DFT results

At the r2SCAN level, ScCu2In in #194 shows a colour CIELAB (L*) of 77, a colour CIELAB (a*) of -1, a colour CIELAB (b*) of 1 and a colour CIELAB (C*) of 1. At the r2SCAN level, ScAu2Ge in Cmcm shows a permittivity at 633 nm (ε1) of 2.6 and a permittivity at 633 nm (ε2) of 28. According to r2SCAN+rVV10, C32H28F6N8O4Zn in P-1 has a mean electron effective mass of 6.30 m_e. At the r2SCAN level, HfTiZn3 in #63 shows a site moments (Ti) of 0.46 μB.